{"compound": "FeIrCuZn", "space_group": "F-43m", "method": "PBEsol+SOC", "remark": "doubtful: the average over energy may be far from the value at the Fermi level itself, and can even change the other way", "electronic DOS in a window of about ±0.2 eV centered on the Fermi energy [states/eV per atom]": 0.729}
{"compound": "MnPd₂Li", "space_group": "Fm3̄m", "method": "MS-B86bl", "electronic DOS in a window of about ±0.2 eV centered on the Fermi energy [states/eV per atom]": 0.240, "mean Fermi speed [10⁵ m/s]": 8.438, "spin polarisation of the electronic states near the Fermi level [%]": -2.48, "largest local spin magnetic moment μ_spin [μ_B]": 4.087}
{"compound": "La₆CoSn₂", "space_group": "P6̄2m", "system": "biaxially strained by -1.5% in the (0001) plane", "method": "DFT (r2SCAN)", "electronic DOS in a window of about ±0.2 eV centered on the Fermi energy [states/eV per atom]": 1.226, "ΔE vs. the undeformed cell [meV per atom]": 3.070, "mean biaxial stress (tension positive) [GPa]": -1.110}
{"compound": "Zr₅In₃", "space_group": "Cmmm", "method": "DFT (r2SCAN)", "electronic DOS in a window of about ±0.2 eV centered on the Fermi energy [states/eV per atom]": 0.847}
{"compound": "GaB3P2Sb2", "space_group": "Amm2", "method": "r2SCAN+SOC", "electronic DOS in a window of about ±0.2 eV centered on the Fermi energy [states/eV per atom]": 0.112}
{"compound": "Heusler Ni₂CuSb", "system": "(110) face, 4.2-Å-thick slab", "method": "DFT (r2SCAN)", "electronic DOS in a window of about ±0.2 eV centered on the Fermi energy [states/eV per atom]": 0.831}
{"compound": "TiIrGa₅", "space_group": "P4/mmm", "method": "hybrid DFT (HSE06)", "electronic DOS in a window of about ±0.2 eV centered on the Fermi energy [states/eV per atom]": 0.345}
{"compound": "Y2Ru3Pt", "space_group": "R-3m", "method": "DFT (PBEsol)", "electronic DOS in a window of about ±0.2 eV centered on the Fermi energy [states/eV per atom]": 0.737, "G_VRH [GPa]": 66.74, "E_VRH [GPa]": 178.8, "C11 [GPa]": 279.4, "C12 [GPa]": 175.5, "C13 [GPa]": 118.0}
{"compound": "Co4Si5", "space_group": "I4/mmm", "method": "SOGGA", "electronic DOS in a window of about ±0.2 eV centered on the Fermi energy [states/eV per atom]": 0.436}
{"compound": "C11b Cr₂Al", "space_group": "I4/mmm", "system": "under 6 GPa", "method": "HLE17", "electronic DOS in a window of about ±0.2 eV centered on the Fermi energy [states/eV per atom]": 0.786, "mean Fermi speed [10⁵ m/s]": 2.943}
{"compound": "Ba₂Cu₂In", "space_group": "Immm", "method": "DFT (r2SCAN)", "electronic DOS in a window of about ±0.2 eV centered on the Fermi energy [states/eV per atom]": 0.670, "G_VRH [GPa]": 13.54, "E_VRH [GPa]": 35.82, "Poisson's ratio (Voigt–Reuss–Hill average)": 0.323, "aggregate compressional wave velocity VP [km s⁻¹]": 2.916, "transverse acoustic velocity vT in polycrystalline form [km s⁻¹]": 1.492}
{"compound": "Sc₂MnNi₂Sn", "space_group": "P3̄m1", "method": "DFT (r2SCAN)", "electronic DOS in a window of about ±0.2 eV centered on the Fermi energy [states/eV per atom]": 0.499, "spin polarisation of the electronic states near the Fermi level [%]": 13.34, "largest local spin magnetic moment μ_spin [μ_B]": 4.122}
{"compound": "La₂SbSe", "space_group": "R3̄m", "system": "(112̄0) face, 8.9-Å-thick slab", "method": "DFT (r2SCAN)", "electronic DOS in a window of about ±0.2 eV centered on the Fermi energy [states/eV per atom]": 0.521}
{"compound": "HfTiMoPd", "space_group": "P4mm", "method": "hybrid DFT (HSE06)", "electronic DOS in a window of about ±0.2 eV centered on the Fermi energy [states/eV per atom]": 0.457, "mean Fermi speed [10⁵ m/s]": 5.576}
{"compound": "Lu2BiO2", "space_group": "I4/mmm", "system": "at 4 GPa", "method": "DFT (PBEsol)", "electronic DOS in a window of about ±0.2 eV centered on the Fermi energy [states/eV per atom]": 0.109}
{"compound": "Ir₂PtAl₃", "space_group": "Cmmm", "method": "DFT (LDA)", "remark": "doubtful: the average over energy may be far from the value at the Fermi level itself, and can even change the other way", "electronic DOS in a window of about ±0.2 eV centered on the Fermi energy [states/eV per atom]": 0.194}